Computed values

Task: estimate the r²SCAN result for a neutral F monovacancy (site 4 of 6) in triclinic Ag3SbF12 (space group P-1) (cell size N_atoms = 32) (remark: doubtful).
Answer: total magnetization of the cell 1 μ_B